Computed values

Sr₄Bi₂O [I4/mmm]
functional: r²SCAN+rVV10
unit-cell volume (14 atoms): 436.2 Å³
volume per atom: 31.16 Å³

Ti₂AgGa [Fm3̄m]
functional: PET-MAD-S 1.6 (machine-learned potential)
unit-cell volume: 262.8 Å³
number of atoms in the cell: 16

Ba₂YLuAu₂Te₆ [C2/m]
functional: PET-OMat-S (machine-learned potential)
unit-cell volume (Z = 2): 780.5 Å³
volume per atom: 32.52 Å³

Tl₄As₃Bi [P4̄3m]
functional: DFT (r2SCAN)
unit-cell volume: 266.1 Å³
number of atoms in the cell: 8
volume per atom: 33.26 Å³

CdZn₃S₃Se [R3m]
functional: DFT (PBEsol)
unit-cell volume (hexagonal axes): 511.4 Å³
number of atoms in the cell: 24

V2W4O17 [C2/m]
functional: DFT (r2SCAN)
unit-cell volume: 617.3 Å³
number of atoms in the cell: 46

CdAsO2Cl [P1]
functional: HSE06+D3
unit-cell volume (Z = 2): 176.6 Å³
volume per atom: 17.66 Å³

rock-salt GaN [Fm3̄m]
functional: r²SCAN+rVV10
unit-cell volume: 74.48 Å³
number of atoms in the cell: 8

CdHgSnS4 [I-4]
functional: PET-OMat-S (machine-learned potential)
unit-cell volume: 376.1 Å³
number of formula units Z: 2
volume per atom: 26.87 Å³

Cu₇Ge [Fm3̄m]
functional: DFT (r2SCAN)
unit-cell volume: 379.9 Å³
number of formula units Z: 4

Zr₂Hf₂S₇Se [Cm]
functional: hybrid DFT (HSE06)
unit-cell volume: 567.9 Å³
number of formula units Z: 2

In5AlN6 [P31m]
functional: GFN1-xTB (tight binding)
unit-cell volume (Z = 1): 197.7 Å³

Sr2CdZnO2S2 [P3m1]
functional: hybrid DFT (HSE06)
unit-cell volume: 163.8 Å³
number of formula units Z: 1

YBO₃ [Pnma]
functional: DFT (r2SCAN)
unit-cell volume: 240.2 Å³
number of atoms in the cell: 20

AlBP₂ [Cm]
functional: DFT (PBE)
unit-cell volume: 381.4 Å³
number of atoms in the cell: 24

LiPd [R3̄m]
functional: SevenNet-l3i5 (machine-learned potential)
unit-cell volume (hexagonal axes): 85.29 Å³
number of atoms in the cell: 6

Li₄Zn₄AsP₃ [Cm]
functional: r²SCAN+D3(BJ)-ATM
unit-cell volume (24 atoms): 362.4 Å³
volume per atom: 15.10 Å³

SnPbGe₂Te₆ [P312]
functional: rVV10
unit-cell volume (Z = 1): 336.7 Å³

MgTa₂O₆ [C2/m]
functional: hybrid DFT (HSE06)
unit-cell volume: 223.0 Å³
number of formula units Z: 2

Pb2CdI6 [P3m1]
functional: SevenNet-l3i5+D3(BJ) (machine-learned potential)
unit-cell volume: 355.0 Å³
number of atoms in the cell: 9
volume per atom: 39.45 Å³

Si₈Ge₇C [F4̄3m]
functional: PET-MAD-S 1.6 (machine-learned potential)
unit-cell volume (Z = 4): 1260 Å³

LuYAl₂O₆ [Imm2]
functional: DFT (r2SCAN)
unit-cell volume: 200.4 Å³
number of atoms in the cell: 20
volume per atom: 10.02 Å³

body-centered cubic Na
functional: AM05
unit-cell volume (2 atoms): 74.66 Å³

BaIr₃B₂ [P6/mmm]
functional: DFT-LDA
unit-cell volume (Z = 1): 82.97 Å³
volume per atom: 13.83 Å³